Simulation summary

r²SCAN+U+rVV10 run on SnCrRbCl6 in #149 finished: net magnetic moment μ = 0.0 μ_B/atom
HSE run on GaB4As3PSb in P1, at 3 GPa finished: calculated energy band gap = 1.5 eV
r²SCAN+rVV10 run on PtMn2Se6 in #12, at 300 K finished: size of cubic forces relative to harmonic forces in per cent for classical thermal motion = 18, percentage share of four-phonon interactions in the scattering of heat-conducting phonons = 5, coherences' conductivity κ_C as a percentage of total lattice thermal conductivity = 0.00
r²SCAN+rVV10 run on EuZnCl4 in I41/a finished: opposite-spin valence band edge below the VBM = 3.92 eV, fully spin-polarised energy range at the bottom of the conduction band = 0.15 eV
r²SCAN+U run on AgV2P4O14 in #2 finished: hole effective density of states (Nv) at room temperature = 2.5e+20 cm^-3, spacing between the uppermost valence band and the next one of like spin = 0.24 eV, absolute energy difference between the majority- and minority-spin VBMs = 0.80 eV
r²SCAN run on FeMn5(11-20) surface in #164 finished: work function φ = 4.4 eV
r²SCAN run on Au2CaSi in #63 finished: reflectance (λ = 450 nm) = 49 %, reflectance (λ = 550 nm) = 43 %, reflectance (λ = 633 nm) = 41 %, reflectance (λ = 650 nm) = 42 %
r²SCAN+rVV10 run on InZn2CsCl8 in #148 finished: electron effective mass m* = 0.77 mₑ
r²SCAN with HSE06 band edges run on TiGa4O8 in #12, Si at the Ga position, site 4i at 0.46 0 0.29 (remark: further charges may be stable) finished: number of unpaired electrons in the +1 charge state = 0.00, number of unpaired electrons in the 0 charge state = 1
HSE03 run on Ga3PdSc4 in #123 finished: density of electronic states g(E) within roughly 0.4 eV on either side of the Fermi level = 0.412 states/eV per atom
r²SCAN+rVV10 run on RhK2Br2Cl4 in #139 finished: orbital-resolved DOS at E_F for Rh 4d (eV⁻¹ per Rh atom) = 2.03, orbital-resolved DOS at E_F for Br 4p (eV⁻¹ per Br atom) = 0.72, orbital-resolved DOS at E_F for Cl 3p (eV⁻¹ per Cl atom) = 0.31
r²SCAN run on Cu3Ni2Mg in #191 finished: orbital-resolved DOS at E_F for Ni 3d (eV⁻¹ per Ni atom) = 0.68, orbital-resolved DOS at E_F for Cu 3d (eV⁻¹ per Cu atom) = 0.11
HSE06 with spin–orbit coupling run on Na2AlO4H4Cl in #129, p-type transport finished: peak τ-scaled power factor σS²/τ at room temperature = 10 ×10¹⁰ W/(m K² s), peak τ-scaled power factor σS²/τ at 600 K = 15 ×10¹⁰ W/(m K² s), peak τ-scaled power factor σS²/τ at 900 K = 16 ×10¹⁰ W/(m K² s)
r²SCAN with spin–orbit coupling run on Sr2AlCO3F5 in #14 finished: valence-band spin-splitting energy = 0.00 meV, valence-band linear Rashba/Dresselhaus spin-splitting coefficient = 0.00 eV Å, conduction-band spin splitting = 0.00 meV, CB spin-splitting coefficient α = 0.00 eV Å
r²SCAN with spin–orbit coupling run on HgAg2GeTeS3 in #8, electrons in the conduction band (remark: The undoped crystal's own electrons and holes change the coefficient by 10 μV/K or more up to 10¹⁸ per cm³ at 600 K and up to 10¹⁹ at 900 K, and the second set's often at heavier doping and lower temperature too. Those values hang on the gap, and on giving electrons and holes the same relaxation time. r2SCAN usually makes a gap too narrow. HSE06 gives these bands a gap of 0.80 eV) finished: Seebeck coefficient α for a doping density of 1e+18/cm³ at 600 K = -167 μV/K, Seebeck coefficient α for a doping density of 1e+19/cm³ at 600 K = -146 μV/K, Seebeck coefficient α for a doping density of 1e+20/cm³ at 600 K = -62 μV/K
HSE06 with spin–orbit coupling run on HfS2 in #11, electrons in the conduction band finished: peak τ-scaled power factor σS²/τ at room temperature = 9.5 ×10¹⁰ W/(m K² s), peak τ-scaled power factor σS²/τ at 600 K = 27 ×10¹⁰ W/(m K² s), peak τ-scaled power factor σS²/τ at 900 K = 46 ×10¹⁰ W/(m K² s)
HSE run on CdAg2GeSe2Te2 in #42, on the lattice of Ag2CdSiSe2Te2 finished: calculated smallest direct gap = 0.494 eV
GGA-PBEsol run on VGeSb in #107 finished: density of electronic states g(E) within roughly 0.2 eV on either side of the Fermi level = 0.597 states/eV per atom, average Fermi velocity = 3.559 10⁵ m/s, Hill shear modulus = 82.10 GPa, polycrystalline Young's modulus (Hill) = 200.7 GPa, C11 = 226.2 GPa, C12 = 83.18 GPa
r²SCAN run on Al2Zn2Ce in #139 finished: largest spin magnetic moment in an atom-centered sphere = 0.95 μB
r²SCAN+rVV10 run on Pnma Ni2Si(001) on P2/c NiWO4(120) (remark: this method failed a lab check: work of separation) finished: interfacial work of separation = 1.38 J m⁻²
r²SCAN+D4 run on yttrium aluminum garnet (Al5Y3O12) (remark: the highest polar mode's) finished: long-wavelength transverse optical (TO) phonon frequency = 797 cm-1
PBEsol+U run on VErS4 in #141 finished: net magnetic moment μ = 0.5 μ_B/atom
HSE run on Sc2CaO4 in #227 finished: ε_inf = 3.50, index of refraction (n) = 1.87, Δn = 0.000, normal-incidence reflectivity from ε_∞ = 0.092, clamped-ion polarisability = 10.1 Å³ per formula unit
r²SCAN run on Ta2C deposited on O-terminated diamond(100) finished: interface energy E_int = -3.49 J m⁻²
PET-MAD-S 1.6 (machine-learned potential) run on Sn3Cd3S4Se2 in #12 finished: volume per atom = 23 A^3/atom
r²SCAN+rVV10 run on AuLuCaTe3 in #11 finished: centre of gravity of the occupied Te 5s states with respect to the top of the valence band = -11.42 eV, Te 5p orbital occupancy per atom = 4.8, centre of gravity of the occupied Te 5p states with respect to the top of the valence band = -2.84 eV
r²SCAN run on CeHf7O16 in P-1 finished: volume per atom = 12 A^3/atom
r²SCAN+rVV10 run on RuRb2I2Cl4 in #12 finished: net magnetic moment μ = 0.0 μ_B/atom
HSE run on CeSr2O4(100) surface in #55, 15.2 Å film finished: surface EA = 2.6 eV
r²SCAN run on IrRh2Y3 in #164 finished: orbital-resolved DOS at E_F for Y 4d (eV⁻¹ per Y atom) = 0.24, orbital-resolved DOS at E_F for Rh 4d (eV⁻¹ per Rh atom) = 0.55, orbital-resolved DOS at E_F for Ir 5d (eV⁻¹ per Ir atom) = 0.27
HSE06 with spin–orbit coupling run on AlP/AlGaP (Al content 75%) heterojunction on GaP(001) finished: conduction-band edge of Al0.75Ga0.25P above that of AlP = 0.151 eV, valence-band edge of AlP above that of Al0.75Ga0.25P = -0.149 eV, calculated E_g(AlP) = 2.204 eV, calculated E_g(Al0.75Ga0.25P) = 2.206 eV
r²SCAN+rVV10 run on V2MoO8 in Cmm2 (remark: has imaginary modes) finished: frequency of the most unstable phonon mode = -144 cm-1, largest phonon frequency in the Brillouin zone = 1088 cm-1, highest zone-centre LO frequency = 1070 cm-1